Simulation summary

With DFT (r2SCAN), we obtain for Zr15WN16 in P-6m2 a G of 167 GPa and an E of 414 GPa.

With DFT (r2SCAN), we obtain for Fe15ZnAl4 in P4/mmm a ΔHf of -0.1 eV/atom.

With DFT (r2SCAN), we obtain for the (001) surface of ZrTaOs in P4/nmm a surface energy per unit area of 1.9 J m⁻².

With r²SCAN+rVV10 shifted to the HSE06 gap, we obtain for KPbYBr6 in P-31c a refractive index n (λ → ∞) of 1.88, a high-frequency dielectric constant of 3.52, a real refractive index (589 nm) of 1.93, a long-wavelength refractive-index anisotropy of 0.049, a birefringence value (Δn) at λ = 589 nm of 0.058 and a Vd of 22.